First-principles data

## chalcopyrite ZnGeAs₂ (I4̄2d, #122)
r2SCAN results
volume of the unit cell (Z = 4): 360.5 Å³

## TiPt2S2Se4 (P-3m1)
rev-vdW-DF2 results
conventional cell volume: 185.4 Å³
number of formula units Z: 1

## Ba5Sb3O (I4/mcm)
r2SCAN+rVV10 results
cell volume (36 atoms): 1325 Å³

## Tl6Si2O7 (P-3)
r2SCAN results
volume of the conventional unit cell (30 atoms): 650.4 Å³

## Tl3NiO6 (Cmc21)
r2SCAN+U results
volume of the conventional unit cell (Z = 4): 536.8 Å³
volume per atom: 13.42 Å³

## MgZnS₂ (magnesium zinc sulfide) (Pna2₁, #33)
PBEsol results
unit-cell volume: 333.9 Å³
number of formula units Z: 4

## Ga₂NAs (Pmc2₁, #26)
PBEsol results
unit cell volume: 130.3 Å³
number of atoms in the cell: 8
volume per atom: 16.29 Å³

## intermetallic AgIn₄ (I4₁/a, #88)
PET-OMat-S (machine-learned potential) results
cell volume (20 atoms): 514.4 Å³

## SrZn2AlSi (I4mm)
PET-MAD-S 1.6 (machine-learned potential) results
cell volume (Z = 2): 195.9 Å³

## Fe₃GaN₄ (iron gallium nitride) (I4̄2m, #121)
r2SCAN results
cell volume V: 179.4 Å³
number of atoms in the cell: 16
volume per atom: 11.21 Å³

## Pb₃Si₅ (lead silicide) (Pmm2, #25)
PET-OMat-S (machine-learned potential) results
cell volume: 220.2 Å³
number of formula units Z: 1
volume per atom: 27.53 Å³

## intermetallic Nb₃Ta₅ (P4/mmm, #123)
PBEsol results
unit cell volume (8 atoms): 140.8 Å³

## Sc₃HfZr₂P₆ (scandium hafnium zirconium phosphide) (C2/m, #12)
PBEsol results
volume of the conventional unit cell: 428.3 Å³
number of formula units Z: 2

## NH₄BF₄ (Pnma, #62)
r2SCAN results
conventional cell volume: 350.4 Å³
number of formula units Z: 4

## L12 ScPd3 (Pm-3m)
PBEsol results
volume of the unit cell (Z = 1): 61.35 Å³

## Mo₂As₂O (R3̄m, #166)
PBEsol results
unit cell volume (hexagonal axes, Z = 3): 293.3 Å³

## KYS2 (R-3m)
WC results
cell volume (hexagonal axes, 12 atoms): 302.3 Å³
volume per atom: 25.19 Å³

## CaSiSeO₆ (P312, #149)
MACE-MPA-0 (machine-learned potential) results
volume of the unit cell: 103.1 Å³
number of atoms in the cell: 9

## In₅AlP₆ (indium aluminum phosphide) (Pm, #6)
r2SCAN results
volume of the conventional unit cell (Z = 1): 297.1 Å³

## Mg₂HgZn₂Se₅ (magnesium mercury zinc selenide) (I4̄m2, #119)
r2SCANh results
unit-cell volume: 506.6 Å³
number of atoms in the cell: 20
volume per atom: 25.33 Å³

## SbTeI (C2/m, #12)
r2SCAN+rVV10 results
unit cell volume: 428.3 Å³
number of atoms in the cell: 12

## Hg₂Pd₃TiSe₆ (mercury palladium titanium selenide) (P3̄m1, #164)
r2SCAN results
conventional cell volume (Z = 1): 256.8 Å³
volume per atom: 21.40 Å³

## LaTlSSe (R3m, #160)
r2SCAN results
volume of the conventional unit cell (hexagonal axes, Z = 3): 371.1 Å³

## CaMn₂O₄ (calcium manganese oxide) (Cmcm, #63)
r2SCAN+U+rVV10 results
cell volume: 296.2 Å³
number of atoms in the cell: 28

## NaAgBaFeV2O8 (P3m1)
PBEsol results
unit cell volume (14 atoms): 176.6 Å³
volume per atom: 12.62 Å³

## intermetallic CoNi₈ (I4/mmm, #139)
PET-OMat-S (machine-learned potential) results
unit-cell volume (Z = 2): 193.9 Å³

## C4Br2F6Te (C2/c)
SevenNet-0+D3(BJ) (machine-learned potential) results
unit-cell volume: 938.4 Å³
number of atoms in the cell: 52

## VInF3 (Pm-3m)
HSE06 results
unit cell volume: 74.48 Å³
number of formula units Z: 1
volume per atom: 14.90 Å³

## CuHgF3 (P-1)
r2SCAN results
cell volume: 158.0 Å³
number of formula units Z: 2

## Cs₂CoCl₆ (cesium cobalt chloride) (Fm3̄m, #225)
r2SCAN results
volume of the conventional unit cell: 1064 Å³
number of formula units Z: 4
volume per atom: 29.54 Å³

## MgZnO₂ (magnesium zinc oxide) (Pmc2₁, #26)
rigid-ion Morse (force field) results
cell volume: 94.79 Å³
number of formula units Z: 2

## LiC₂ (lithium carbide) (P6/mmm, #191)
r2SCAN results
cell volume V: 20.07 Å³
number of formula units Z: 1